r2SCAN+rVV10 with HSE06 band edges gives a vacancy on the S sublattice in rock-salt PbS (remark: further charges may be stable) a 300 K emission peak width (FWHM) for capture of a VBM hole by the 0 charge state of 0.27 eV.
r2SCAN+rVV10 with HSE06 band edges gives Ni on Si's site in SiSe2 (space group I-42d) a 300 K emission peak width (FWHM) for capture of a VBM hole by the -2 charge state of 0.29 eV.
r2SCAN+rVV10 with HSE06 band edges predicts that a vacancy on the Cd sublattice in Cd2TeSe (space group I-42d, #122) has an emission bandwidth at 300 K for electron capture by a center of charge -1 of 0.34 eV.
r2SCAN with HSE06 band edges gives a N self-interstitial in wurtzite BN an emission bandwidth at 300 K for electron capture by a center of charge 0 of 0.74 eV.
r2SCAN with HSE06 band edges predicts that Fe on Zn's site in La2ZnPtO6 (space group P21/c) (remark: further charges may be stable) has a 300 K emission peak width (FWHM) for capture of a VBM hole by the 0 charge state of 0.38 eV.
r2SCAN with HSE06 band edges gives a substitutional N impurity at the O site in Ba3As2P4O16 (space group C2/c, #15) (crystallographic site 8f, atomic coordinates (0.16, 0.43, 0.34)) an emission bandwidth at 300 K for electron capture by a center of charge 0 of 0.74 eV.
r2SCAN with HSE06 band edges gives a F self-interstitial in LiAsF6 (space group R-3, #148) a 300 K emission peak width (FWHM) for capture of a VBM hole by the -1 charge state of 0.89 eV.
hybrid DFT (HSE06) predicts that Al vacancy in MgAl2O4 spinel (space group Fd-3m) has an emission bandwidth at 300 K for electron capture by a center of charge -2 of 0.79 eV.
r2SCAN with HSE06 band edges predicts that a substitutional C impurity at the O site in Lu2WO6 (space group P2_12_12_1, #19) (Wyckoff position 4a (0.18, 0.64, 0.82)) (remark: further charges may be stable) has a 300 K emission peak width (FWHM) for capture of a VBM hole by the +1 charge state of 0.72 eV.
r2SCAN with HSE06 band edges gives N on Si's site in Ba5Si2N6 (space group P212121) (site 4a at 0.19 0.38 0.15) an emission bandwidth at 300 K for electron capture by a center of charge 0 of 0.48 eV.
DD-RSH-CAM predicts that Ni at an interstitial site in tetragonal ZrO2 (remark: further charges may be stable) has a 300 K emission peak width (FWHM) for capture of a VBM hole by the +1 charge state of 0.77 eV.
r2SCAN with HSE06 band edges predicts that a Mg-on-Si antisite in Mg2SiO4 (space group Cmc2_1, #36) (remark: further charges may be stable) has an emission bandwidth at 300 K for electron capture by a center of charge -1 of 0.78 eV.
r2SCAN with HSE06 band edges gives a vacancy on the Zn sublattice in inverse spinel Zn2SnO4 (space group Imma, #74) (direct coordinates 0.25 0.25 0.25, Wyckoff symbol 4c) (remark: further charges may be stable) an emission bandwidth at 300 K for electron capture by a center of charge -1 of 0.56 eV.
r2SCAN with HSE06 band edges predicts that a vacancy on the Sc sublattice in Y3ScO6 (space group R-3, #148) (Wyckoff site 3b, x = 0, y = 0, z = 0.5) has an emission bandwidth at 300 K for electron capture by a center of charge -2 of 0.63 eV.
r2SCAN with HSE06 band edges gives Mg on Ho's site in Li6Ho(BO3)3 (space group P21/c) (remark: further charges may be stable) an emission bandwidth at 300 K for electron capture by a center of charge 0 of 0.91 eV.
r2SCAN with HSE06 band edges gives an As-on-Ga antisite in Ga5As3S3 (space group Pmm2, #25) (Wyckoff position 1a (0, 0, 0)) (remark: further charges may be stable) a 300 K emission peak width (FWHM) for capture of a VBM hole by the 0 charge state of 0.24 eV.